First-principles data

Formula; Symmetry; Case; Method; Remark; Result
SrAuP; Immm; Sb substituting for P, 1 in 8; DFT-PBEsol; doubtful; density of states within about 0.4 eV of the Fermi energy 0.147 states/eV per atom
Y2C3; I-43d; (110) surface; the study of adsorption in HSE06+D4 (starting from r²SCAN's structures); -; adsorption energy of oxygen from HSE06 with the D4 dispersion correction -2.98 eV
tetragonal CoCaSb2; P4/nmm; at 6 GPa; DFT-HSE06; -; calculated VBM–CBM gap 0.00 eV
tetragonal GaCoMn2; P4mm; on the lattice of Mn2CoAl; DFT-r2SCAN; without LO-TO splitting; maximum zone-center phonon frequency (no LO-TO splitting) 282 cm^-1
monoclinic VAsTe4; C2/m; -; r²SCAN+rVV10; -; "mean atoms-in-molecules (AIM) basin volume for V 11.6 Å³; mean atoms-in-molecules (AIM) basin volume for As 18.9 Å³; mean atoms-in-molecules (AIM) basin volume for Te 34.6 Å³"
Pnma GeS(100) covered by Pbcm PbO(100); -; -; r²SCAN+rVV10; -; "ideal work of separation 0.34 J/m^2; minimum distance across the interface d_min 3.69 Å; potential step due to the interface dipole -0.19 eV"
cubic ZnFe4Hf; F-43m; -; PBEsol+DMFT; -; calculated VBM–CBM gap 0.00 eV
monoclinic AsBi; C2/m; -; DFT-PBEsol; -; volume 27.6 A^3/atom
tetragonal VSmO4; I4_1/amd; at 300 K; DFT-r2SCAN; -; "lattice component of thermal conductivity (κl) 8.9 W/m-K; κ_lat without phonon-isotope scattering 9.0 W/m-K; phonon thermal conductivity for a grain size of 100 nm 5.9 W/m-K; lattice component of thermal diffusivity 4.1 mm²/s; constant-volume heat capacity 2.20 MJ/(m³ K); anharmonic phonon linewidth as a percentage of phonon frequency (weighted by heat capacity) 2.0"
monoclinic Zr2Sc3CaN6; C2/m; -; DFT-r2SCAN; -; formation energy -1.98 eV per atom
tetragonal CoIr9Ru2; P4/mmm; +2.4% biaxial strain in the (001) plane; LDA (VWN); doubtful; maximum site-projected spin moment 0.365 Bohr magnetons
orthorhombic Hg2Ti3B4; Immm; -; DFT-r2SCAN; -; volume 12.4 A^3/atom